Calculated properties

r2SCAN+rVV10 run on AcPuN2I (P21/m) finished: maximum spin moment within an atomic sphere = 3.54 μ_B